orthorhombic KF·2H2O (Pmc21) by r2SCAN+rVV10 => cell volume V (Z = 2) 178.9 Å³